PBEsol predicts that ScNi2Si2 [I4/mmm] has an elastic constant C33 of 252.0 GPa, an elastic constant C44 of 80.26 GPa, a Poisson's ratio (Hill average) of 0.317, a longitudinal speed of sound in a polycrystal of 6.728 km/s, a transverse speed of sound in a polycrystal of 3.481 km/s and an elastic Debye temperature of 486.3 K.
When Hf (P63/mmc) is measured, the C33 is 197 GPa (hcp, single crystal), the C44 is 55.7 GPa (hexagonal, single crystal, 293 K) and the C66 is 55.1 GPa (hcp, single crystal, 173 K, contains 4.1 mass% Zr). PBE+D3 predicts that hcp Hf [P63/mmc] has an elastic constant C33 of 206 GPa, an elastic constant C44 of 54.3 GPa and an elastic constant C66 of 59.0 GPa.